formula  symmetry  system  theory  remark  result
Br2I4Rb2Te  C2/m  -  r2SCAN+rVV10  -  electron DOS mass mde 0.49 m_e; NC (300 K) 8.6e+18 per cm³; energy separation between the two lowest conduction bands 0.90 eV; hole effective mass 1.6 m_e; density-of-states mass md* for holes 4.5 m_e; VB effective density of states at 300 K 2.4e+20 per cm³
GeMgO3  P21/m  +1.2% biaxial strain parallel to (001)  HSE06+D3  -  lowest zone-centre optic mode frequency (negative when imaginary) 87.26 1/cm
Fe(110) grown on MgO2H2(0001), lattice match 2  -  -  r2SCAN+rVV10  this method failed a lab check: work of separation  work of separation W_sep 0.410 J/m2
Cu2Ge2Y  I4/mmm  -  DFT-r2SCAN  -  elastic stiffness C11 193 GPa; elastic stiffness C12 57.1 GPa; elastic stiffness C13 77.5 GPa; elastic stiffness C33 188 GPa; elastic stiffness C44 69.4 GPa; elastic stiffness C66 51.0 GPa
LaCo2GeP  I4mm  -  DFT-r2SCAN  -  DOS at EF 0.51 per eV per atom
Hg2Li3NaO4  C222  -  DFT-r2SCAN  -  volume 15.7 A^3/atom
B4SiV3  Pmmm  -  DFT-r2SCAN  -  ⟨q_Bader⟩(V) 1.13 e; ⟨q_Bader⟩(Si) 0.10 e; ⟨q_Bader⟩(B) -0.88 e
Ba3N7P3  P2/c  300 K  DFT-r2SCAN  -  phonon frequency below which 50% of the heat is carried 50 1/cm; phonon frequency below which 90% of the heat is carried 336 1/cm
non-crystalline Ti25.8La9.1O65.2  -  -  r2SCAN with HSE06's shift  a learned potential made the glass  theoretical optical gap E_opt from Tauc extrapolation 4.28 eV; index of refraction at 633 nm 2.265
Al2B2Co3  Cmmm  -  DFT-r2SCAN  -  density 6.20 g/cc; formation energy ΔEcp relative to the most competing phases 46 meV per atom; cohesive energy per atom 5.16 eV per atom; DOS at the Fermi level 0.29 per eV per atom
CeF6NaRb2  I4/m  -  r2SCAN+U  -  μ_Ce 0.93 μB
MgNp2Rb2S6  C2/m  237Np Mössbauer parameters  r2SCAN+rVV10  -  neptunium isomer shift referenced to NpAl2 -5 mm/s
monoclinic O2Zr  -  niobium–strontium complex (Nb(Zr)–Sr(Zr))  DFT-HSE06  the host may rearrange around Nb_Zr–Sr_Zr(+2); a lower state of Nb_Zr–Sr_Zr(+2) may be missing; shallow levels aren't counted  most positive stable net charge 2 e
PtRh5Sc6  Cmmm  -  DFT-r2SCAN  -  elastic stiffness C44 58.3 GPa; elastic stiffness C55 57.9 GPa; elastic stiffness C66 31.1 GPa
CuV9  Cmmm  -  GAM  -  D(E) averaged from about 0.2 eV below to about 0.2 eV above EF 1.629 states/eV per atom
NaZnHP2O7  P-1  -  DFT-r2SCAN  -  √⟨u_a²⟩ of O at 298 K 0.101 Å; √⟨u_b²⟩ of O at 298 K 0.098 Å; √⟨u_c²⟩ of O at 298 K 0.103 Å
amorphous Sb11Te69Se11S9  -  -  r2SCAN with HSE06's shift  a learned potential made the glass  index of refraction at 1550 nm 4.572
Cs2HgPb  Cmcm  -  DFT-r2SCAN  -  constant-volume specific heat (Cv, 298 K) 0.147 J g⁻¹ K⁻¹
H2O4PTl  P21/c  CB electrons  r2SCAN + SOC  -  thermopower S with 1e+18 carriers/cm³ at 900 K -690 μV/K; thermopower S with 1e+19 carriers/cm³ at 900 K -492 μV/K; thermopower S with 1e+20 carriers/cm³ at 900 K -294 μV/K; thermopower S with 1e+21 carriers/cm³ at 900 K -111 μV/K
amorphous La54Hf46 oxide  -  -  DFT-r2SCAN  a learned potential made the glass  dielectric constant κ (static) 21.476
Li3TiV2O6  C2/m  -  DFT-r2SCAN  -  volume 8.9 A^3/atom
Mg3MoN4  P-6m2  -  DFT-r2SCAN  -  bulk modulus B0 200 GPa
Heusler PbPd2Sc  -  (1 0 0) slab, terminated by a half layer of Pd, with ScPb beneath  DFT-r2SCAN  -  outward displacement of the outermost Pd atoms relative to the slab centre -0.38 Å
wurtzite GaP  -  300 K  DFT-r2SCAN  -  phonon frequency below which 50% of the heat is carried 66 1/cm; phonon frequency below which 90% of the heat is carried 113 1/cm